DFT results

Formula; Space group; Theory; Remark; Magnetic moment [μB per formula unit]
Sc2InC; R-3m; DFT (r2SCAN); -; 0.00
Sr3GdRhO6; R-3c; DFT (r2SCAN); the magnetic order is undecided; 7.00
TiTa4N6; P6322; DFT (PBEsol); -; 0.00
CaPd3O4; Pm-3n; DFT (r2SCAN); -; 0.00